First-principles data

Compound  Space group  Theory  Hull distance [meV per atom]  Cohesive energy [eV/atom]  Crystal density [g/cm³]  Formation energy E_f calculated with spin–orbit coupling (SOC) [eV/atom]
C12H11HgI2N9O  P-1, #2  r²SCAN+rVV10  252  4.70  2.78  -0.032